With revPBE+D3, we obtain for hcp Mg [P6_3/mmc] a volume of the conventional unit cell (2 atoms) of 42.46 Å³.

With rev-vdW-DF2, we obtain for Sr3C [Cmme] a conventional cell volume (Z = 4) of 589.9 Å³.

Calculations on PdTi6Sb [Pm-3] with rSCAN yield a unit-cell volume (8 atoms) of 133.8 Å³.

Calculations on beta-K2Te2 [P63/mmc] with r2SCAN+rVV10 yield a volume of the unit cell of 324.8 Å³, a number of formula units Z of 2 and a volume per atom of 40.60 Å³.